DFT results

When Ba₆Pt₃Sb (#11) is calculated with r2SCAN, the energy above the convex hull is 36 meV per atom, the cohesive energy is 4.07 eV/atom, the density of states at the Fermi energy is 0.50 per eV per atom, the Sommerfeld parameter γ from the bare DOS at EF is 11.8 mJ/(mol K²), the mass per unit volume is 6.59 g cm⁻³ and the E_form (SOC) is -0.840 eV/atom.

When Cl₂ORu (#71) is calculated with r2SCAN+rVV10, the isochoric heat capacity CV at T = 50 K is 14.4 J/(mol K), the isochoric heat capacity CV at T = 100 K is 40.4 J/(mol K), the isochoric heat capacity CV at T = 200 K is 70.8 J/(mol K), the isochoric heat capacity CV at T = 298 K is 83.2 J/(mol K), the isochoric heat capacity CV at T = 600 K is 94.4 J/(mol K) and the isochoric heat capacity CV at T = 1000 K is 97.6 J/(mol K).

When C₆MoSi₄W (#156) is calculated with PBEsol+DMFT, the γ is 6.82 mJ/(mol K²).

When AgAu₃O₁₀Ru₂ (#25) is calculated with PBEsol+DMFT, the γ is 3.49 mJ/(mol K²).

We ran r2SCAN on Mg2IrPt (Fm-3m) and found that its energy above the convex hull is 33 meV per atom, its cohesive energy is 4.68 eV/atom, its density of states at the Fermi energy is 0.30 per eV per atom, its Sommerfeld parameter γ from the bare DOS at EF is 2.84 mJ/(mol K²), its mass per unit volume is 12.11 g cm⁻³ and its E_form (SOC) is -0.591 eV/atom.

When V₃W₅ (#229) is calculated with PBEsol+DMFT, the γ is 10.432 mJ/(mol K²).

We ran r2SCAN on GaLaNi₃Pd (#10) and found that its energy above the convex hull is 0.0 meV per atom, its cohesive energy is 4.67 eV/atom, its density of states at the Fermi energy is 0.39 per eV per atom, its Sommerfeld parameter γ from the bare DOS at EF is 5.46 mJ/(mol K²) and its mass per unit volume is 8.78 g cm⁻³.

When CaMg₅ (#65) is calculated with r2SCAN, the energy above the convex hull is 57 meV per atom, the cohesive energy is 1.78 eV/atom, the density of states at the Fermi energy is 0.54 per eV per atom, the Sommerfeld parameter γ from the bare DOS at EF is 7.62 mJ/(mol K²) and the mass per unit volume is 1.76 g cm⁻³.